Sr2Ni3P4 in P-4m2 by LDA -> volume of the unit cell (9 atoms) 142.7 Å³, volume per atom 15.85 Å³
copper indium gallium selenide (CuInGa4Se8) in #111 by SG4 -> unit-cell volume (Z = 1) 333.1 Å³
Ca2Ga2Al2Se7S in Pm by PET-OMat-S (machine-learned potential) -> cell volume V 372.2 Å³, number of formula units Z 1
Ba2Mg3Si in R-3m by r2SCAN -> volume of the conventional unit cell (hexagonal axes, 18 atoms) 533.4 Å³, volume per atom 29.63 Å³
yttrium copper aluminum phosphide (YCuAlP) in #115 by r²SCAN+rVV10 -> unit-cell volume 1463 Å³, number of atoms in the cell 80
intermetallic VFe2Ni9 in #164 by r2SCAN -> conventional cell volume (Z = 1) 130.3 Å³, volume per atom 10.86 Å³
Ti6HfAl in P-6m2 by TPSS -> unit cell volume 139.0 Å³, number of formula units Z 1
intermetallic CoAl2 in #225 by SCAN -> conventional cell volume 173.7 Å³, number of formula units Z 4, volume per atom 14.48 Å³